DFT results

Cr₂VO₆ (space group P4₂/mnm)
functional: r²SCAN+U
net magnetic moment: 0.56 μB per atom